Computed values

Y2BiIrO8 (space group #65) by r2SCAN meta-GGA => DOS effective mass m_d* of the conduction band 10 m0, effective density of states at the conduction band edge at room temperature 8.1e+20 cm^-3, energy separation to the next conduction band of the same spin 0.00 eV, effective hole mass 6.1 m0, valence-band density-of-states effective mass 7.9 m0, VB effective density of states at room temperature 5.6e+20 cm^-3